compound	space group	functional	Sommerfeld parameter γ [mJ/(mol K²)]
tetragonal Ti2VZn	#123	PBEsol+DMFT	18.588